HISS predicts that HgZnNi2Pt8 [I4/mmm] has a density of electronic states g(E) within roughly 0.4 eV on either side of the Fermi level of 0.350 states/eV per atom, a near-E_F spin polarization of -13.68 % and a highest spin magnetic moment among all atomic sites of 1.441 μB.

r2SCAN gives La3P2Se [C2/m] a density of electronic states g(E) within roughly 0.4 eV on either side of the Fermi level of 0.299 states/eV per atom and a max. Γ phonon freq. (computed cell) of 273.3 1/cm.